First-principles data

[PET-OMAD-S+D3(BJ) (machine-learned potential)] BeSbSe3 (R-3): unit cell volume (hexagonal axes, Z = 6) = 618.5 Å³, volume per atom = 20.62 Å³
[HSE06] Ti2FeCu (P4/mmm): unit cell volume (Z = 1) = 53.90 Å³
[CHGNet 0.3.0 (machine-learned potential)] IrMn3Ag2 (Pm) (remark: doubtful): unit cell volume (Z = 1) = 91.93 Å³
[r2SCAN] KLi2NbO4 (I-42m): unit cell volume = 212.2 Å³, number of atoms in the cell = 16, volume per atom = 13.26 Å³
[PBE] Pb2STe (P4/mmm): unit cell volume = 126.2 Å³, number of formula units Z = 1
[SevenNet-0 (machine-learned potential)] anti-Ruddlesden-Popper Ca4OSb2 (I4/mmm): unit cell volume = 363.9 Å³, number of atoms in the cell = 14
[r2SCAN+SOC] AgGaTi (P4/nmm): unit cell volume (6 atoms) = 98.38 Å³
[PBE+D3(BJ)] tellurium-I: unit cell volume (3 atoms) = 95.74 Å³